[MACE-MPA-0 (machine-learned potential)] AuRbSeS2 [C2/c] (remark: doubtful: it relaxed to a cell whose proportions differ from the given one's by over 8%): conventional cell volume = 622.5 Å³, number of atoms in the cell = 20, volume per atom = 31.13 Å³
[PET-OMAD-S (machine-learned potential)] Ga8Ti [I4/mmm]: conventional cell volume (18 atoms) = 297.9 Å³, volume per atom = 16.55 Å³
[DFT-HSE06] MgPb2F6 [Fmmm]: conventional cell volume (36 atoms) = 493.6 Å³
[DFT-HSE06] CrTaTi4C4 [P3m1] (remark: doubtful): conventional cell volume = 120.5 Å³, number of formula units Z = 1, volume per atom = 12.05 Å³
[SevenNet-0+D3(BJ) (machine-learned potential)] Ca2LaNbO6 [C2/m]: conventional cell volume (Z = 2) = 287.0 Å³
[r2SCAN+rVV10] ScAu3Cl6 [R-3c]: conventional cell volume (hexagonal axes, 60 atoms) = 1421 Å³
[MACE-MPA-0 (machine-learned potential)] CaYIr2Al [C2]: conventional cell volume = 204.3 Å³, number of atoms in the cell = 10, volume per atom = 20.43 Å³
[r2SCAN+rVV10] IrNiSr2Ge2 [Ibam]: conventional cell volume (24 atoms) = 580.3 Å³
[optB88-vdW] NaCl-type LuN: conventional cell volume = 107.4 Å³, number of formula units Z = 4
[DFT-r2SCAN] CoFe2MgC [P4/mmm]: conventional cell volume (Z = 1) = 57.95 Å³, volume per atom = 11.59 Å³
[PET-OMat-S (machine-learned potential)] AuCsO2 [Cmcm]: conventional cell volume (Z = 4) = 412.0 Å³
[DFT-r2SCAN] Sc2Cu2Sr3O5S2 [I4/mmm]: conventional cell volume (Z = 2) = 429.2 Å³
[DFT-HSE06] TaGeSi [Cmmm]: conventional cell volume = 183.0 Å³, number of atoms in the cell = 12
[SevenNet-0 (machine-learned potential)] MoZrTiN3 [P3m1]: conventional cell volume (Z = 1) = 63.64 Å³, volume per atom = 10.61 Å³
[DFT-r2SCAN] GaAl2BN4 [P21]: conventional cell volume = 158.1 Å³, number of atoms in the cell = 16, volume per atom = 9.880 Å³
[r2SCAN+rVV10] Sc2SbTe3 [Cm]: conventional cell volume (144 atoms) = 4306 Å³
[DFT-PBEsol] Al2ScGaO6 [R3]: conventional cell volume (hexagonal axes) = 284.3 Å³, number of formula units Z = 3, volume per atom = 9.478 Å³
[DFT (LDA)] PdNb [Pmma]: conventional cell volume (4 atoms) = 62.51 Å³
[DFT-PBEsol] Mo3WN4 [P-6m2]: conventional cell volume = 79.58 Å³, number of formula units Z = 1, volume per atom = 9.947 Å³
[DFT-r2SCAN] TiZr2 [I4/mmm]: conventional cell volume (6 atoms) = 126.3 Å³
[DFT-r2SCAN] Ga5N2Sb3 [R3m]: conventional cell volume (hexagonal axes, Z = 3) = 643.0 Å³
[PET-OMAD-S (machine-learned potential)] Na2BaGeSSe3 [Cm]: conventional cell volume = 410.8 Å³, number of atoms in the cell = 16
[DFT-PBEsol] Cd4Se3S [P-43m]: conventional cell volume = 218.7 Å³, number of formula units Z = 1
[B3LYP] Ag8YLa7O16 [R-3m]: conventional cell volume (hexagonal axes) = 1890 Å³, number of atoms in the cell = 96